formula & space group & theory & result \\
\hline
Cd6RhO8 & Fm-3m & DFT (r2SCAN) & unit cell volume 807.0 Å³; number of atoms in the cell 60; volume per atom 13.45 Å³ \\
AuW$_{3}$ & Fm-3m, cubic & DFT (PBE) & conventional cell volume (Z = 4) 265.2 Å³ \\
AuLi$_{3}$ & Fm-3m, cubic & PET-OMAD-S (machine-learned potential) & cell volume V (16 atoms) 239.9 Å³; volume per atom 15.00 Å³ \\
MgSiN2 & P-6m2 & DFT (PBE) & unit cell volume (4 atoms) 40.27 Å³ \\